First-principles data

compound	space group	theory	result
Np2SbO2	I4/mmm	r2SCAN+rVV10	unit cell volume 200.2 Å³; number of formula units Z 2; volume per atom 20.02 Å³
iridium(VI) oxide	P6_322	DFT-LDA	unit cell volume 80.75 Å³; number of formula units Z 2; volume per atom 10.09 Å³
Cd2Y	P4/mmm	r2SCAN meta-GGA	unit cell volume 292.6 Å³; number of atoms in the cell 12; volume per atom 24.38 Å³
Mg4S3O5	R3	r2SCAN meta-GGA	unit cell volume (hexagonal axes) 456.1 Å³; number of atoms in the cell 36; volume per atom 12.67 Å³
C26H17I2NO4	P-1	SevenNet-l3i5+D3(BJ) (machine-learned potential)	unit cell volume 1137 Å³; number of atoms in the cell 100
Cd2ZnMgTe4	Pm	HSE06 hybrid DFT	unit cell volume (8 atoms) 265.9 Å³
vanadium dioxide fluoride	Pmna	r2SCAN meta-GGA	unit cell volume 225.8 Å³; number of atoms in the cell 16
CaRhNiSn2	I-4m2	SevenNet-l3i5 (machine-learned potential)	unit cell volume (Z = 2) 215.2 Å³; volume per atom 21.52 Å³
CSi7	Pmm2	DFT (PBEsol)	unit cell volume 137.1 Å³; number of atoms in the cell 8; volume per atom 17.14 Å³
RuNi7	Fm-3m	MACE-MPA-0 (machine-learned potential)	unit cell volume (Z = 4) 364.1 Å³
Sn2Ge2SeTe3	Cm	DFT (PBEsol)	unit cell volume 436.8 Å³; number of atoms in the cell 16
fluorite-type CuAl2	Fm-3m	DFT (PBEsol)	unit cell volume 188.1 Å³; number of formula units Z 4; volume per atom 15.67 Å³